Calculated properties

When Ag2CuPO4 (P1) (+1.6% uniaxial strain along [001]) is calculated with BLYP, the calculated VBM–CBM gap is 0.58 eV. We ran r²SCAN+U+rVV10 on Tl2MnCl5 (Cm) and found that its m_e*[010] is 1.6 m_0 and its electron effective mass m_e* along the c direction is 2.1 m_0. We ran r²SCAN on Os4Al13 (C2/m) and found that its interband ε_2 at 0.5 eV is 26, its interband ε_2 at 0.75 eV is 17, its interband ε_2 at 1 eV is 8.7, its interband ε_2 at 1.25 eV is 7.5, its interband ε_2 at 1.5 eV is 8.2 and its interband ε_2 at 2 eV is 8.1. When Ga2VO4 (Imma) is calculated with Boltzmann equation in r²SCAN+U+rVV10, the off-diagonal share of the phonon thermal conductivity at room temperature in an r2SCAN+U BTE calculation is 1.00 % and the mean relative phonon linewidth at room temperature (BTE, r2SCAN+U) is 1.00 %.